Computed values

amorphous Bi63Pb37 oxide by r2SCAN+rVV10 (remark: a learned potential made the glass) => minimum thermal conductivity κ_min at 300 K from the Cahill model 0.35 W/mK, Cahill–Pohl κ_min in the high-temperature limit 0.36 W/mK, speed of sound (longitudinal) 2.24 km/s, vT 1.24 km/s
glassy Ge15Sb54Se31 (at.%) by r2SCAN+rVV10 (remark: a learned potential made the glass; its conductivities tend to be high) => minimum thermal conductivity κ_min at 300 K from the Cahill model 0.31 W/mK, Cahill–Pohl κ_min in the high-temperature limit 0.32 W/mK, speed of sound (longitudinal) 2.61 km/s, vT 1.45 km/s
amorphous Ge5Se63Te32 by r2SCAN+rVV10 (remark: a learned potential made the glass; its conductivities tend to be high) => minimum thermal conductivity κ_min at 300 K from the Cahill model 0.23 W/mK, Cahill–Pohl κ_min in the high-temperature limit 0.23 W/mK, speed of sound (longitudinal) 2.01 km/s, vT 1.08 km/s
glassy (SiO2)0.436(Al2O3)0.212(HfO2)0.352 by r2SCAN+rVV10 (remark: a learned potential made the glass) => minimum thermal conductivity κ_min at 300 K from the Cahill model 1.0 W/mK, Cahill–Pohl κ_min in the high-temperature limit 1.2 W/mK, speed of sound (longitudinal) 5.48 km/s, vT 3.05 km/s